{"formula": "Dy2Zn(SO4)2(TeO3)2", "sg": "P-1", "case": "at T = 300 K", "xc": "r2SCAN meta-GGA", "frequency ω at which the normalized cumulative κL of 100 nm grains reaches 50% [1/cm]": 48}